{"compound": "cubic Rh₄AlZn₃", "space_group": "Im3̄m, #229", "method": "PBEsol", "unit cell volume (Z = 2) [Å³]": 210.2}
{"compound": "MgYNi2", "space_group": "P63/mmc", "method": "PBEsol", "unit cell volume [Å³]": 133.9, "number of formula units Z": 2}
{"compound": "monoclinic Rb₂AgPO₄", "space_group": "P2₁/m, #11", "method": "PBEsol", "unit cell volume (16 atoms) [Å³]": 261.4}
{"compound": "orthorhombic dicalcium stannate (Ca₂SnO₄)", "space_group": "Pbam, #55", "method": "r²SCAN", "unit cell volume [Å³]": 182.3, "number of formula units Z": 2}
{"compound": "orthorhombic Nd₂NiO₄", "space_group": "Cmce, #64", "method": "r²SCAN+U", "unit cell volume (Z = 4) [Å³]": 367.1, "volume per atom [Å³]": 13.11}
{"compound": "tetragonal LaNiAs₂", "space_group": "P4/nmm, #129", "method": "HISS+SOC", "unit cell volume [Å³]": 162.4, "number of atoms in the cell": 8}
{"compound": "YSc3Ga2N6", "space_group": "P2/m", "method": "SevenNet-0+D3(BJ) (machine-learned potential)", "unit cell volume [Å³]": 136.6, "number of formula units Z": 1}
{"compound": "CaTi2Ir2", "space_group": "I4/mmm", "method": "HISS", "unit cell volume [Å³]": 191.7, "number of formula units Z": 2, "volume per atom [Å³]": 19.17}
{"compound": "rhombohedral RbNbCl₆", "space_group": "R3̄m, #166", "method": "r²SCAN+rVV10", "unit cell volume (hexagonal axes, 24 atoms) [Å³]": 666.3}
{"compound": "InGaP2", "space_group": "Pmn21", "method": "PET-OMAD-S (machine-learned potential)", "unit cell volume (8 atoms) [Å³]": 180.9, "volume per atom [Å³]": 22.62}
{"compound": "Rb2TiCl4Br2", "space_group": "I4/mmm", "method": "PBEsol", "unit cell volume (18 atoms) [Å³]": 514.1}
{"compound": "orthorhombic SrMo₂O₇", "space_group": "Ama2, #40", "method": "r²SCAN", "unit cell volume [Å³]": 673.2, "number of formula units Z": 4}
{"compound": "monoclinic PbSiS₂Se₂", "space_group": "C2, #5", "method": "PET-OMAD-S (machine-learned potential)", "unit cell volume [Å³]": 328.7, "number of formula units Z": 2}
{"compound": "rhombohedral Ca₃SnTe₄", "space_group": "R3̄m, #166", "method": "r²SCAN+rVV10", "unit cell volume (hexagonal axes, 24 atoms) [Å³]": 771.4, "volume per atom [Å³]": 32.14}
{"compound": "Hf3N4", "space_group": "Pnma", "method": "r²SCAN+rVV10", "unit cell volume [Å³]": 318.9, "number of atoms in the cell": 28}
{"compound": "monoclinic ordered Zn₀.₅Cd₀.₅N₂F₂", "space_group": "C2/m, #12", "method": "PBEsol+D3(BJ)", "unit cell volume (20 atoms) [Å³]": 271.7}
{"compound": "Cs3AsS4", "space_group": "Pnma", "method": "r²SCAN+rVV10", "unit cell volume (Z = 4) [Å³]": 1086, "volume per atom [Å³]": 33.94}
{"compound": "monoclinic ordered KCuSe₀.₅S₀.₅", "space_group": "C2/m, #12", "method": "r²SCAN", "unit cell volume [Å³]": 546.9, "number of atoms in the cell": 24, "volume per atom [Å³]": 22.79}
{"compound": "Ga3AlAs4", "space_group": "Cm", "method": "PBEsol", "unit cell volume [Å³]": 736.0, "number of formula units Z": 4}
{"compound": "griceite (lithium fluoride)", "method": "PBE+D3", "unit cell volume [Å³]": 64.00, "number of formula units Z": 4}
{"compound": "orthorhombic V₃Mn", "space_group": "Cmmm, #65", "method": "PBE", "unit cell volume [Å³]": 101.1, "number of formula units Z": 2, "volume per atom [Å³]": 12.63}
{"compound": "tetragonal Sr₄ZnIn₃", "space_group": "P4/mmm, #123", "method": "PBEsol", "unit cell volume [Å³]": 249.1, "number of formula units Z": 1}
{"compound": "B1 rubidium iodide", "method": "PBEsol", "unit cell volume (8 atoms) [Å³]": 389.1}
{"compound": "monoclinic HfTiNi₂Sn₂", "space_group": "Pm, #6", "method": "r²SCAN", "unit cell volume [Å³]": 431.0, "number of formula units Z": 4}
{"compound": "TaMoCN", "space_group": "P3m1", "method": "r²SCAN", "unit cell volume (12 atoms) [Å³]": 128.3}
{"compound": "tetragonal CsK₂AsO₄", "space_group": "I4̄2m, #121", "method": "HSE06", "unit cell volume (16 atoms) [Å³]": 330.0, "volume per atom [Å³]": 20.62}
{"compound": "monoclinic Li₂In₂SiS₆", "space_group": "Cc, #9", "method": "revPBE", "unit cell volume (44 atoms) [Å³]": 1059, "volume per atom [Å³]": 24.06}
{"compound": "cubic Ti₆PdIn", "space_group": "Pm3̄, #200", "method": "r²SCAN", "unit cell volume [Å³]": 135.6, "number of formula units Z": 1, "volume per atom [Å³]": 16.95}
{"compound": "hcp platinum", "method": "PBEsol", "unit cell volume (2 atoms) [Å³]": 30.15, "volume per atom [Å³]": 15.08}
{"compound": "orthorhombic Ir₄NiPd₄", "space_group": "Imm2, #44", "method": "r²SCAN+rVV10", "unit cell volume [Å³]": 250.7, "number of formula units Z": 2}
{"compound": "tetragonal NaSbSe₂", "space_group": "P4₁22, #91", "method": "r²SCAN+rVV10", "unit cell volume (16 atoms) [Å³]": 420.2, "volume per atom [Å³]": 26.26}
{"compound": "tetragonal SrAg₂GeSi", "space_group": "I4mm, #107", "method": "vdW-DF2", "unit cell volume (Z = 2) [Å³]": 238.4}